Computed values

Crystal  Symmetry  Theory  Remark  RPBE activation energy for H$_2$O dissociation from the gas phase [eV]  RPBE activation energy for H$_2$O* dissociation [eV]  E$_{TS}$ for H$_2$O dissociation in RPBE [eV]  DFT-RPBE energy of side-by-side H$_2$O dissociation products [eV]
hexagonal CoRu$_3$ (0001) surface  P6$_3$/mmc  RPBE  on (0001), next to Ru  0.66  0.83  0.66  -0.43